DFT-r2SCAN predicts that S on O's site in amorphous WO3 (mean over sites, Fermi level at the valence band's top, against orthorhombic S8 and O2 molecules) (remark: the same calculation in HSE06 failed its lab check; a learned potential made the glass) has an E_f (q = +2) of -0.51 eV, an E_f (q = +1) of 1.55 eV, an E_f (q = 0) of 2.61 eV and an E_f (q = -1) of 5.22 eV.